PET-OMat-S+D3(BJ) (machine-learned potential) run on tungsten disulfide [P6_3/mmc] finished: unit cell volume (6 atoms) = 105.8 Å³
SevenNet-l3i5 (machine-learned potential) run on monoclinic AlNbO4 [C2/m] finished: unit cell volume (Z = 4) = 293.6 Å³, volume per atom = 12.23 Å³
r²SCAN run on Y2ZnAl3 [Fmmm] finished: unit cell volume = 1001 Å³, number of formula units Z = 8
r²SCAN+rVV10 run on ordered BiIn0.5Ga0.5O3 [Pm] finished: volume of the conventional unit cell = 142.5 Å³, number of atoms in the cell = 10
HSE06 run on I6 Sn1 Zr1 [R-3] finished: unit cell volume (hexagonal axes) = 998.8 Å³, number of atoms in the cell = 24
r²SCAN run on Co2Hf3Ge4 [C2/m] finished: unit cell volume (Z = 2) = 286.7 Å³
r²SCAN run on Pb3 Sn3 Y10 [P-62m] finished: cell volume (16 atoms) = 464.3 Å³
HSE06 run on Al1 In1 Sc1 [F-43m] finished: unit cell volume (12 atoms) = 274.5 Å³
PET-OMAD-S (machine-learned potential) run on ReB2-type osmium diboride finished: conventional cell volume (6 atoms) = 53.64 Å³
rVV10 run on Bi1 Sb3 Se6 [Pmn2_1] finished: unit cell volume = 579.5 Å³, number of formula units Z = 2
MACE-MPA-0+D3(BJ) (machine-learned potential) run on Al2 Ga1 In1 P4 [P-42m] finished: conventional cell volume = 173.0 Å³, number of formula units Z = 1
r²SCAN run on Pd1 Sr2 Zn5 [Cmcm] finished: volume of the unit cell (32 atoms) = 676.2 Å³